PBE predicts that HfZrN2 (space group P4/mmm) has a conventional cell volume of 47.24 Å³ and a number of formula units Z of 1.

r2SCAN predicts that CrAsS (space group Pmn21) has a conventional cell volume of 107.3 Å³ and a number of atoms in the cell of 6.

r2SCAN gives Zn2Pt3O8 (space group C2/m, no. 12) a conventional cell volume (Z = 2) of 312.0 Å³.

r2SCAN gives CdGa2SeS3 (space group P1, no. 1) a conventional cell volume of 165.6 Å³ and a number of atoms in the cell of 7.

PBE+D3(BJ) gives W3MoSSe7 (space group P3m1, no. 156) a conventional cell volume (12 atoms) of 234.2 Å³.

PBE predicts that α-quartz SiO2 (space group P3121) has a conventional cell volume (Z = 3) of 120.3 Å³.

r2SCAN gives NbNiCuAl (space group F-43m, no. 216) a conventional cell volume (Z = 4) of 216.2 Å³.

PBEsol gives NiAuIn2 (space group P-3m1) a conventional cell volume (Z = 1) of 77.16 Å³.